## hexagonal SnPt
r2SCAN results
Drude plasma energy ħΩ_p: 7.44 eV
vF,rms: 11.2 ×10⁵ m/s
λ × ρ0: 10.2 ×10⁻¹⁶ Ω m²
minimum plasma frequency: 5.94 eV
ħω_p (max): 8.09 eV
ρλ product along the best axis: 8.64 ×10⁻¹⁶ Ω m²

## Ce2PbCs2Se6 (C2/m)
HSE06 results
computed minimum direct energy gap: 1.68 eV
computed fundamental gap including spin–orbit effects: 1.48 eV
computed smallest same-k valence-to-conduction gap with SOC: 1.51 eV

## GaPtPdMg (F-43m)
r2SCAN results
4d orbital population per Pd atom (occupied states): 9.5
mean energy of the filled palladium 4d states measured from the Fermi level: -3.47 eV
5d orbital population per Pt atom (occupied states): 9.2
mean energy of the filled platinum 5d states measured from the Fermi level: -3.69 eV
4s orbital population per Ga atom (occupied states): 1.3
mean energy of the filled gallium 4s states measured from the Fermi level: -7.49 eV

## Ga6Fe6Sc (Immm)
r2SCAN results
elastic shear modulus: 73 GPa
E: 185 GPa